DFT results

formula; symmetry; theory; result
Sc₂PAlO₆; R3; PBEsol; cell volume (hexagonal axes, Z = 3) 335.4 Å³
TaMoPd₁₀; C2/m; PBEsol; "cell volume 353.1 Å³; number of atoms in the cell 24"
InAl₃As₄; I4/mmm; GFN1-xTB (tight binding); cell volume (16 atoms) 269.8 Å³
W₂MoSnC₄; P3m1; AM05; "cell volume 103.4 Å³; number of atoms in the cell 8"
CuCoAl₂; I4/mmm; PBE; "cell volume 198.7 Å³; number of formula units Z 4"
MgZnMo2N4; R3m; r²SCAN; "cell volume (hexagonal axes) 241.9 Å³; number of atoms in the cell 24; volume per atom 10.08 Å³"
CuGe₂As₃; Cc; r²SCAN; "cell volume 527.1 Å³; number of formula units Z 4"
Tl4Ta2S11; P-1; vdW-DF2; "cell volume 1002 Å³; number of atoms in the cell 34"
C14 SrMg2; P63/mmc; PBEsol; "cell volume 365.2 Å³; number of formula units Z 4"
TaSiC₂; P4̄m2; PET-OMAD-S (machine-learned potential); "cell volume 97.39 Å³; number of formula units Z 2; volume per atom 12.17 Å³"
Ba₃AgN; Pm3̄m; PBEsol; "cell volume 163.0 Å³; number of formula units Z 1"
ZrTaRu2; P4/mmm; HSE06; "cell volume 65.43 Å³; number of atoms in the cell 4"